Simulation summary

DFT-HSE06 run on Ba3(BO3)As (P63/mmc) finished: BTE-calculated a-axis lattice thermal conductivity κ_L at T = 300 K at the HSE06 level = 1.56 W/m·K, lattice thermal conductivity κ_b at 300 K from HSE06 BTE calculations = 1.56 W/m·K, lattice part of the thermal conductivity parallel to c at 300 K (Boltzmann transport theory, HSE06 hybrid DFT) = 1.18 W/m·K, phonon MFP at 50% of cumulative κ_L at 300 K from the HSE06 Boltzmann transport equation = 21.9 nm, mean phonon thermal conductivity κ_ph at 300 K for isotopically pure material (Boltzmann transport, HSE06) = 1.46 W/m·K, HSE06-BTE ratio of four-phonon to total scattering for heat-conducting modes at T = 300 K = 10.5 %
DFT-PBEsol run on La6N2Se3S (C2) (remark: without LO-TO splitting) finished: ω_max(Γ) = 285 cm-1
DFT-r2SCAN run on Sc3Al (P63/mmc) finished: calculated band gap = 0.00 eV
r2SCAN+rVV10 run on Ge7F16 (Cc) finished: P_s = 11.6 μC/cm², upper-bound estimate of the polarization reversal barrier E_b = 9.3 meV per atom, upper bound on the polar well depth = 4.6 meV per atom, intrinsic coercive field E_c (upper bound) = 30.2 MV/cm, energy of the nonpolar reference structure relative to the polar phase = 4.6 meV per atom
DFT-HSE06 run on LuInSe2 (R3m) finished: calculated E_g (direct) = 2.253 eV
DFT-r2SCAN run on BaPtIn (C2/m) finished: ω_p = 3.30 eV, rms band velocity at the Fermi level = 4.34 ×10⁵ m/s, product of electrical resistivity ρ and carrier mean free path λ = 22.3 ×10⁻¹⁶ Ω m², minimum plasma frequency = 1.91 eV, maximum plasma frequency = 4.51 eV, resistivity–mean free path product along the best axis = 13.2 ×10⁻¹⁶ Ω m²
DFT-r2SCAN run on Ni2Pd4GaSi5 (Pmc21) finished: mass density = 7.45 g/cc, atomization energy per atom = 4.83 eV atom⁻¹, electronic DOS g(E_F) = 0.248 per eV per atom
r2SCAN+rVV10 run on 1L-BiOCl supported on TaN(100) (remark: the sheet didn't stay whole) finished: WF of the contact = 3.054 eV
a dielectric-dependent hybrid + SOC run on KTaO3/AgTaxNb1−xO3 (x = 0.75) heterostructure, (001) orientation, at the in-plane lattice constant of AgTa0.75Nb0.25O3 (remark: this method failed a lab check: barrier for electrons) finished: CBO (AgTa0.75Nb0.25O3 − KTaO3) = -0.176 eV
DFT-r2SCAN run on LaPd8Pt4 (I4/mmm) finished: ħω_p (intraband, unscreened) = 3.89 eV, minimum Drude plasma frequency over polarization directions = 3.32 eV, first (lowest) plasmon energy = 8.35 eV, localized surface plasmon resonance quality factor −ε_1/ε_2 at 633 nm = 0.39, total solar absorptance of an opaque surface = 32 %, T_vis of a 10 nm film = 24 %
DFT-r2SCAN run on LaZn2Al6 (P4/mmm) finished: main component V_zz of the EFG tensor at La = 4.68 ×10²¹ V/m², η of the EFG at La = 0.00, magnitude of the La quadrupole coupling constant = 23.3 MHz, La NQR frequency ν_NQR (highest line) = 4.99 MHz, main component V_zz of the EFG tensor at Zn = -1.19 ×10²¹ V/m², η of the EFG at Zn = 0.00
DFT-r2SCAN run on RhSn2 (Cmce), uniaxially strained by +1% along [100] finished: energy relative to the unstrained structure = 0.866 meV per atom, uniaxial tensile stress (negative in compression) = 1.437 GPa
SG4 run on (010) LaNi2Al5 surface (Immm), 10.5 Å thin film finished: calculated band gap = 0.00 eV
DFT-r2SCAN run on LaYInSn (Amm2), 119Sn Mössbauer parameters finished: isomer shift at Sn nuclei (CaSnO3 or SnO2 standard) = 1.83 mm/s, nuclear quadrupole splitting of Sn = 0.74 mm/s, main component V_zz of the EFG tensor at Sn = -8.24 ×10²¹ V/m², η of the EFG at Sn = 0.74
DFT-r2SCAN run on Mn3CP (Cmcm) finished: interband imaginary permittivity ε″ at 0.5 eV = 49, interband imaginary permittivity ε″ at 0.75 eV = 35, interband imaginary permittivity ε″ at 1 eV = 38, interband imaginary permittivity ε″ at 1.25 eV = 34, interband imaginary permittivity ε″ at 1.5 eV = 29, interband imaginary permittivity ε″ at 2 eV = 21
DFT-r2SCAN run on Li3NiCoMnO6 (C2) finished: formation energy from the elements = -1.90 eV atom⁻¹
DFT-r2SCAN run on LiCa2TcN4 (Pmn21) finished: electron effective mass m_e* along the a direction = 1.7 m0, electron effective mass along the b axis = 2.5 m0, m_e* along c = 3.8 m0
DFT-r2SCAN run on Mn6NiBi2 (P-62m), -2% (10-10) biaxial strain finished: mean density of states in a window of roughly ±0.2 eV centred on E_F = 0.266 states/eV per atom, maximum spin magnetic moment on a single atom = 4.128 μ_B, energy relative to the unstrained structure = 3.858 meV per atom, average in-plane normal stress (+ tensile, − compressive) = -1.588 GPa
DFT-r2SCAN run on Fe11Co5 (P4/mmm), neutral vacancy on the Fe sublattice (site 3 of 4), 32-site supercell, μ_Fe at the Fe-rich limit finished: ΔE_f = 1.82 eV
RPA on RPBE's orbitals, for r2SCAN's lowest face run on TbNiP (P63/mmc) finished: surface energy γ (RPA) = 1.60 J/m2
DFT-r2SCAN run on Ba2In2Sn7 (C2/m) finished: avg. Bader charge (Ba) = 1.22 e, avg. Bader charge (In) = -0.01 e, avg. Bader charge (Sn) = -0.34 e
DFT-r2SCAN run on ZnInGa3 (I4mm) finished: optical reflectivity R at 450 nm = 84 %, optical reflectivity R at 550 nm = 82 %, optical reflectivity R at 633 nm = 83 %, optical reflectivity R at 650 nm = 82 %
DFT-HSE06 run on BiSb3S6 (P21/m) finished: calculated band gap = 1.40 eV
DFT-HSE06 run on MgMo5S8 (F-43m) finished: calculated band gap = 0.86 eV